Simulation summary

Calculations on monoclinic Rb$_{2}$U$_{2}$SnSe$_{6}$ in C2/m, No. 12 with r²SCAN+rVV10 yield a J$_{s}$ of 0.13 T and a Fermi-level spin polarization of 100 %.
With r2SCAN meta-GGA, we obtain for cubic NaAmIrH$_{6}$ in F-43m, No. 216 a J$_{s}$ of 0.82 T.
Calculations on Ba5AuO in C2/c with r2SCAN meta-GGA yield a J$_{s}$ of 0.008 T and a Fermi-level spin polarization of 16 %.
With r2SCAN meta-GGA, we obtain for orthorhombic Ni$_{3}$Ir in Pmm2, No. 25 a J$_{s}$ of 0.71 T and a Fermi-level spin polarization of -62 %.
Calculations on Y6In2C in Fm-3m with r2SCAN meta-GGA yield a J$_{s}$ of 0.048 T and a Fermi-level spin polarization of 7 %.
With r²SCAN+U, we obtain for monoclinic PuTcF$_{7}$ in P2$_{1}$, No. 4 a J$_{s}$ of 0.16 T.
Calculations on rhombohedral Ba$_{3}$GdLuS$_{6}$ in R-3c, No. 167 with r²SCAN+rVV10 yield a J$_{s}$ of 0.27 T.
Calculations on monoclinic RbTl$_{2}$MoBr$_{6}$ in P2$_{1}$/c, No. 14 with r²SCAN+U+rVV10 yield a J$_{s}$ of 0.10 T.
Calculations on RbNiFeF6 in P312 with r²SCAN+U yield a J$_{s}$ of 0.24 T.
With r²SCAN+U, we obtain for monoclinic CaFe$_{3}$O(PO$_{4}$)$_{3}$ in P2$_{1}$/m, No. 11 a J$_{s}$ of 0.24 T.
Calculations on tetragonal MgZr$_{2}$Mn in P4/mmm, No. 123 with r2SCAN meta-GGA yield a J$_{s}$ of 0.30 T and a Fermi-level spin polarization of 28 %.
Calculations on hexagonal EuYSi$_{4}$N$_{7}$ in P6$_{3}$mc, No. 186 with r2SCAN meta-GGA yield a J$_{s}$ of 0.53 T.
With r²SCAN+U, we obtain for AgCoMnCl6 in P-31c a J$_{s}$ of 0.41 T and a Fermi-level spin polarization of 100 %.
With r2SCAN meta-GGA, we obtain for orthorhombic TlCuNpS$_{3}$ in Cmcm, No. 63 a J$_{s}$ of 0.24 T.
Calculations on orthorhombic La$_{6}$AuZn$_{2}$ in Fmmm, No. 69 with r2SCAN meta-GGA yield a J$_{s}$ of 0.14 T and a Fermi-level spin polarization of -3 %.
Calculations on tetragonal Sc$_{4}$Co$_{3}$In in P4/mmm, No. 123 with r2SCAN meta-GGA yield a J$_{s}$ of 0.12 T and a Fermi-level spin polarization of 41 %.
With r2SCAN meta-GGA, we obtain for rhombohedral Rb$_{2}$Cu$_{3}$AcF$_{12}$ in R-3m, No. 166 a J$_{s}$ of 0.17 T and a Fermi-level spin polarization of -100 %.
With r2SCAN meta-GGA, we obtain for orthorhombic V$_{2}$MoCr in Imm2, No. 44 a J$_{s}$ of 0.031 T and a Fermi-level spin polarization of 8 %.
Calculations on monoclinic Rb$_{3}$VBr$_{6}$ in P2$_{1}$/c, No. 14 with r²SCAN+U+rVV10 yield a J$_{s}$ of 0.067 T.
Calculations on Hf3Mn3Ge2Si in P-62m with r2SCAN meta-GGA yield a J$_{s}$ of 0.65 T and a Fermi-level spin polarization of 55 %.
With r2SCAN meta-GGA, we obtain for hexagonal Ta$_{2}$Ni$_{3}$Ga in P6$_{3}$/mmc, No. 194 a J$_{s}$ of 0.37 T and a Fermi-level spin polarization of 57 %.
With r2SCAN meta-GGA, we obtain for RbKOs2O8 in I-4m2 a J$_{s}$ of 0.096 T.
Calculations on perovskite SrVO$_{3}$ with r²SCAN+U yield a J$_{s}$ of 0.21 T and a Fermi-level spin polarization of 100 %.
Calculations on monoclinic La$_{8}$Ir$_{4}$Pt in C2/m, No. 12 with r2SCAN meta-GGA yield a J$_{s}$ of 0.013 T and a Fermi-level spin polarization of 2 %.
Calculations on monoclinic Na$_{2}$CaNpCl$_{8}$ in P2/m, No. 10 with r²SCAN+U yield a J$_{s}$ of 0.10 T.
Calculations on triclinic Sr$_{13}$Mg$_{2}$ in P-1, No. 2 with r2SCAN meta-GGA yield a J$_{s}$ of 0.016 T and a Fermi-level spin polarization of 31 %.
With r2SCAN meta-GGA, we obtain for cubic FeCoIrGa in F-43m, No. 216 a J$_{s}$ of 1.14 T and a Fermi-level spin polarization of 88 %.
With r²SCAN+rVV10, we obtain for rhombohedral K$_{3}$NpPu$_{3}$Te$_{8}$ in R-3m, No. 166 a J$_{s}$ of 0.24 T.
With r2SCAN meta-GGA, we obtain for orthorhombic Ti$_{13}$Si$_{3}$ in Pmm2, No. 25 a J$_{s}$ of 0.009 T and a Fermi-level spin polarization of -6 %.
Calculations on Cr3Mn3B4 in Amm2 with r2SCAN meta-GGA yield a J$_{s}$ of 0.91 T and a Fermi-level spin polarization of 26 %.
Calculations on BaCa in Pmma with r2SCAN meta-GGA yield a J$_{s}$ of 0.008 T and a Fermi-level spin polarization of -3 %.
Calculations on cubic Tl$_{4}$MnPu$_{3}$O$_{12}$ in Im-3m, No. 229 with r²SCAN+U yield a J$_{s}$ of 0.42 T.